r2SCAN+U gives AgMgCo₂F₈ (Amm2, orthorhombic) a Neel temperature of 46 K, a mean field temperature of 88 K, a Curie Weiss temperature of -22 K, a magnon bandwidth of 83 meV, a fastest magnon speed of 4.0 km/s and a slowest magnon speed of 1.4 km/s.

DFT-r2SCAN gives Zn4SeS3 (R3m) a highest polar longitudinal frequency of 338 cm-1.